Simulation summary

cubic lead(II) zirconate / BLYP / unit-cell volume (Z = 1): 76.13 Å³